First-principles data

We ran r2SCAN+rVV10 on Im-3m Nb(110) on Pna21 BiInO3(100) and found that its shortest interatomic distance across the interface is 2.03 angstrom and its interfacial dipole is -0.0388 eV.
When Tl2ThCl6 (space group P21/c) is calculated with r2SCAN+rVV10, the Tl 6s orbital occupancy per atom is 2.0, the Tl 6s-band center vs. VBM (occupied states) is -2.61 eV, the Tl 6p orbital occupancy per atom is 0.7, the Th 6d orbital occupancy per atom is 2.1, the Th 5f orbital occupancy per atom is 0.6 and the Th 5f-band center vs. VBM (occupied states) is -1.23 eV.
When CoGe2 (space group I4/mcm) is calculated with DFT-r2SCAN, the computed band gap is 0.00 eV. When CoGe2 (phase not stated) is measured, the band gap is 0 eV (metallic, no gap).
When N incorporated on the Se sublattice (N_Se) in Cu2HgSnSeS3 (space group Cm) is calculated with r2SCAN with HSE06 band edges, the acceptor level (0/−) above E_v is 0.05 eV and the acceptor level (0/−) below E_c is 0.57 eV.
When NiZn2 (space group Cmcm) is calculated with DFT-r2SCAN, the reflection dip wavelength λ_dip is 470 nm and the reflectance at the dip minimum is 44 %.
When Heusler ScAu2Al is calculated with DFT-r2SCAN, the rms vibrational amplitude of scandium along a single axis at T = 298 K is 0.123 angstrom, the rms vibrational amplitude of gold along a single axis at T = 298 K is 0.155 angstrom and the rms vibrational amplitude of aluminum along a single axis at T = 298 K is 0.105 angstrom.
When Mn2PtSe6 (space group C2/m) is calculated with r2SCAN with spin–orbit coupling, the MAE/V is 0.25 MJ/m³ and the magnetic anisotropy energy (MAE) is 0.16 meV per magnetic atom.
When KEuSiS4 (space group P2_1) is calculated with DFT-r2SCAN, the F_vib including zero-point energy at 50 K is 38 meV atom⁻¹, the F_vib including zero-point energy at 100 K is 34 meV atom⁻¹, the F_vib including zero-point energy at 200 K is 15 meV atom⁻¹, the F_vib including zero-point energy at 298 K is -13 meV atom⁻¹, the F_vib including zero-point energy at 600 K is -143 meV atom⁻¹ and the F_vib including zero-point energy at 1000 K is -373 meV atom⁻¹.
We ran DFT-r2SCAN on Cu2Ag5 (space group I4/mmm) and found that its reflectance at 450 nm is 63 %, its reflectance at 550 nm is 82 %, its reflectance at 633 nm is 94 % and its reflectance at 650 nm is 95 %.
When Ca5In3 (space group P-62m) is calculated with DFT-r2SCAN, the In 5s orbital occupancy per atom is 1.6, the occupied In 5s band centre relative to E_F is -5.22 eV, the In 5p orbital occupancy per atom is 3.3 and the occupied In 5p band centre relative to E_F is -1.34 eV.
When Pd6GaBi (space group P4/mmm) is calculated with DFT-HSE06, the computed energy gap including spin-orbit interaction is 0.00 eV.
When Ni2GaO4 (space group Fd-3m) is calculated with r2SCAN+U, the site-resolved magnetic moment (Ni) is 1.48 Bohr magnetons.
We ran r2SCAN with HSE06 band edges on a B-site vacancy (V_B) in Ca3SbBO3 (space group P6_3/mmc) (remark: further charges may be stable) and found that its unpaired electron count at charge -2 is 1 and its unpaired electron count at charge -3 is 0.00.
We ran r2SCAN+rVV10 on LiTlZn2S4 (space group I-42m) and found that its magnetization M is 0.00 Bohr magnetons per atom.
When CaAu2In5 (space group Immm) is calculated with DFT-r2SCAN, the average volume per atom is 24.0 A^3/atom.
We ran r2SCAN+rVV10 on C10H14LiN5O3 (space group P-1) and found that its energy above hull (E_hull) is 320 meV atom⁻¹, its crystal binding energy relative to isolated atoms is 4.55 eV/atom and its ρ is 1.33 g/cm3.
When Hg3BeS4 (space group I-42m) is calculated with r2SCAN with spin–orbit coupling (remark: The undoped crystal's own electrons and holes change the coefficient by 10 μV/K or more up to 10¹⁸ per cm³ at 900 K, and the second set's often at heavier doping and lower temperature too. Those values hang on the gap, and on giving electrons and holes the same relaxation time. r2SCAN usually makes a gap too narrow. HSE06 gives these bands a gap of 1.38 eV), the n_i at 600 K is 1.1e+16 per cm³ and the n_i at 900 K is 3.2e+17 per cm³.
We ran DFT-PBEsol on MnW2Co3Pt3Ni3 (space group P-1) (remark: doubtful: it relaxed to a cell whose proportions differ from the given one's by over 8%) and found that its E_form is -0.15 eV/atom.
When RbCoPuCl6 (space group P312) is calculated with r2SCAN+U, the fully spin-polarised energy range at the top of the valence band is 1.47 eV and the opposite-spin CBM relative to the overall CBM is 1.82 eV.
We ran r2SCAN+rVV10 on BaSr3Ni (space group I4mm) and found that its NN Ba–Ni separation is 2.93 angstrom and its NN Sr–Ni separation is 2.93 angstrom.
When HfInSeS (space group R3m) is calculated with DFT-r2SCAN, the basal-plane resistivity scaling figure of merit (ρ_0λ) is 15.03 10⁻¹⁶ Ω m² and the ρ × λ parallel to the c axis is 122.0 10⁻¹⁶ Ω m².
We ran r2SCAN+rVV10, against HSE06's band edges on Si on As's site in MgIn2SnAs4 (space group I-42m) and found that its acceptor energy level E_A measured from the top of the valence band is 0.26 eV, its min(E_T − E_V, E_C − E_T) for the deepest defect level is 0.26 eV, its defect-related photoluminescence (PL) peak energy is 0.59 eV and its classical energy barrier to non-radiative capture at the defect is 1.23 eV.
We ran mBJ on Cr substituting for Ga in α-AgGaO2 (space group R-3m) (14.3% Cr) and found that its total spin magnetic moment of the cell is 3 Bohr magnetons and its largest atomic spin magnetic moment is 2.764 Bohr magnetons.
When C4H18B2P2 (space group P21/c) is calculated with r2SCAN+rVV10, the electron effective mass m_e* along the b direction is 0.93 m_0, the electron effective mass at 22° from the normal to the bc plane is 1.2 m_0 and the electron effective mass along an axis tilted 2 degrees from [10−1] is 3.8 m_0.